According to HSE06 hybrid DFT, the point defect Mn$_{Hf}$ in a-O$_{66.67}$Hf$_{33.33}$ (mean over sites) (remark: this method missed its lab check; a learned potential made the glass) has a vertical trap level above the valence band edge for q = +1 → 0 of 3.41 eV, a vertical transition level (+1 → 0), depth below the conduction band minimum of 2.18 eV, a vertical trap level above the valence band edge for q = 0 → -1 of 3.31 eV, a vertical transition level (0 → -1), depth below the conduction band minimum of 2.31 eV, a vertical trap level above the valence band edge for q = -1 → 0 of 0.26 eV and a vertical transition level (-1 → 0), depth below the conduction band minimum of 5.36 eV.
At the HSE06 hybrid DFT level, the point defect V$_{O}$ in a-O$_{66.67}$Zr$_{33.33}$ (mean over sites) (remark: this method missed its lab check; a learned potential made the glass; only 2 of 12 sites gave a value) shows a vertical trap level above the valence band edge for q = 0 → -1 of 5.39 eV, a vertical transition level (0 → -1), depth below the conduction band minimum of -0.11 eV, a vertical trap level above the valence band edge for q = -1 → -2 of 5.36 eV and a vertical transition level (-1 → -2), depth below the conduction band minimum of -0.15 eV.
According to HSE06 hybrid DFT, interstitial Cl in amorphous Al2O3 (mean over sites) (remark: this method missed its lab check; a learned potential made the glass) has a vertical trap level above the valence band edge for q = +1 → 0 of 5.44 eV, a vertical transition level (+1 → 0), depth below the conduction band minimum of 0.05 eV, a vertical trap level above the valence band edge for q = 0 → -1 of 3.40 eV and a vertical transition level (0 → -1), depth below the conduction band minimum of 2.07 eV.
According to HSE06 hybrid DFT, the point defect C$_{O}$ in a-O$_{60}$La$_{20}$Al$_{20}$ (mean over sites) (remark: this method missed its lab check; a learned potential made the glass; only 1 of 6 sites gave a value) has a vertical trap level above the valence band edge for q = 0 → -1 of 4.20 eV and a vertical transition level (0 → -1), depth below the conduction band minimum of 1.12 eV.